Calculated properties

Calculations on tetragonal zinc selenide [I-4m2, No. 119] with Stillinger-Weber (force field) yield a unit cell volume of 91.13 Å³ and a number of atoms in the cell of 4.
With LAK, we obtain for tetragonal MgZnTe2 [P-4m2, No. 115] a unit cell volume (4 atoms) of 129.5 Å³.
Calculations on BiSbSe2Te [R3m] with PET-OMat-S+D3(BJ) (machine-learned potential) yield a unit cell volume (hexagonal axes, Z = 3) of 437.5 Å³.
With r2SCAN+rVV10, we obtain for tetragonal Sc5Bi4As [I4/mmm, No. 139] a unit cell volume (Z = 2) of 510.0 Å³.
Calculations on tetragonal La6ZnGaIn4 [I4/mmm, No. 139] with BEEF-vdW yield a unit cell volume (Z = 2) of 720.8 Å³.
Calculations on rhombohedral CoNiSi4 [R-3m, No. 166] with DFT (PBE) yield a unit cell volume (hexagonal axes) of 474.0 Å³ and a number of formula units Z of 6.
Calculations on rhombohedral Ca4PdPt2 [R-3m, No. 166] with DFT (r2SCAN) yield a unit cell volume (hexagonal axes) of 501.7 Å³ and a number of formula units Z of 3.
Calculations on ZrTi2N4 [Cmcm] with DFT (r2SCAN) yield a unit cell volume of 290.4 Å³, a number of atoms in the cell of 28 and a volume per atom of 10.37 Å³.
With rev-vdW-DF2, we obtain for cubic ZnSc2S4 [Fd-3m, No. 227] a unit cell volume of 1149 Å³, a number of formula units Z of 8 and a volume per atom of 20.51 Å³.
With DFT (r2SCAN), we obtain for TaNb14Rh [P4/mmm] a unit cell volume of 282.7 Å³, a number of atoms in the cell of 16 and a volume per atom of 17.67 Å³.
Calculations on cubic RbVBr6 [F-43m, No. 216] with DFT (r2SCAN) yield a unit cell volume of 1119 Å³, a number of formula units Z of 4 and a volume per atom of 34.97 Å³.
Calculations on hexagonal TaPI [P-6m2, No. 187] with r2SCAN+D3(BJ) yield a unit cell volume of 278.3 Å³ and a number of atoms in the cell of 12.